Task: estimate the evGW0@PBEsol result for Ag<sub>2</sub>TaAsO<sub>6</sub> (P-1).
Answer: computed band gap 3.52 eV

Task: estimate the hybrid DFT (HSE06) result for N on O's site in Si2N2O (Cmc21).
Answer: M<sub>tot</sub> (q = +1) 2 μB, M<sub>tot</sub> (q = 0) 1 μB and M<sub>tot</sub> (q = -1) 0 μB